DFT results

formula, space group, theory, energy separation ΔE to the next valence band [eV]
cubic LaRhTe, F-43m, r2SCAN+rVV10, 0.00